ordered Cd0.5Zn0.5Se [Pnma] by r²SCAN+rVV10 → energy separation between the two highest valence bands 0.00 eV
Sr8ON4 [F-43m] by r²SCAN+rVV10 → energy separation between the two highest valence bands 1.04 eV
KTlAl2Cl8 [R-3] by r²SCAN+rVV10 → energy separation between the two highest valence bands 0.00 eV
C2H12B2N2 [P21/c] by r²SCAN+rVV10 → energy separation between the two highest valence bands 0.00 eV
YAsO3 [R-3] by r²SCAN+rVV10 → energy separation between the two highest valence bands 0.05 eV
CsKLiCl3 [Cmcm] by r²SCAN+rVV10 → energy separation between the two highest valence bands 0.00 eV
RbBaNbS4 [P21/m] by r²SCAN+rVV10 → energy separation between the two highest valence bands 0.00 eV
RbNaI2 [R-3m] by r²SCAN+rVV10 → energy separation between the two highest valence bands 0.00 eV
Ba3In2Sb4 [Pnnm] by r²SCAN+rVV10 → energy separation between the two highest valence bands 0.02 eV
C11H13ClN2O2 [P21] by r²SCAN+rVV10 → energy separation between the two highest valence bands 0.00 eV
C14H10O4 [P2/c] by r²SCAN+rVV10 → energy separation between the two highest valence bands 0.00 eV
LiScNiSi [F-43m] by r²SCAN → energy separation between the two highest valence bands 0.49 eV
Sr3BiAs [Pmmn] by r²SCAN+rVV10 → energy separation between the two highest valence bands 0.06 eV
BaGeF6 [R-3] by r²SCAN → energy separation between the two highest valence bands 0.23 eV
beta-K2Hg3Ge2S8 by r²SCAN+rVV10 → energy separation between the two highest valence bands 0.39 eV
Tl2AsCl5 [I4mm] by r²SCAN+rVV10 → energy separation between the two highest valence bands 0.22 eV
YScSe3 [C2] by r²SCAN+rVV10 → energy separation between the two highest valence bands 0.10 eV
C12H12AgN3O5 [P-1] by r²SCAN+rVV10 → energy separation between the two highest valence bands 0.04 eV
Rb2KHgF5 [Immm] by r²SCAN → energy separation between the two highest valence bands 0.32 eV
Li4ThSe4 [C2/m] by r²SCAN → energy separation between the two highest valence bands 0.10 eV
AgIn5Te8 [P-42m] by r²SCAN+rVV10 → energy separation between the two highest valence bands 0.00 eV
PtSn3S8 [R-3m] by r²SCAN+rVV10 → energy separation between the two highest valence bands 0.06 eV
Rb4Sm3BiSe8 [R-3m] by r²SCAN+rVV10 → energy separation between the two highest valence bands 0.00 eV
CdO [P63mc] by r²SCAN → energy separation between the two highest valence bands 0.00 eV
Tl3Ag(SeO4)2 [P-3m1] by r²SCAN → energy separation between the two highest valence bands 0.00 eV
KGaF4 [Cmcm] by r²SCAN → energy separation between the two highest valence bands 0.00 eV
Cu2Ti3P6TeO24 [R3] by r²SCAN → energy separation between the two highest valence bands 0.00 eV
Cs2NaSbBr6 [Fm-3m] by r²SCAN+rVV10 → energy separation between the two highest valence bands 0.74 eV
TlAgCeBr6 [P-31c] by r²SCAN+rVV10 → energy separation between the two highest valence bands 0.09 eV
Cs2AgTaS4 [Fddd] by r²SCAN+rVV10 → energy separation between the two highest valence bands 0.00 eV
α-RuP4 [P21/c] by r²SCAN → energy separation between the two highest valence bands 0.00 eV
C10H8F3NO [P-1] by r²SCAN+rVV10 → energy separation between the two highest valence bands 0.06 eV